Simulation summary

crystal  space group  functional  bulk elastic modulus [GPa]
Ag1 Au1 Sc2  No. 225  DFT-r2SCAN  104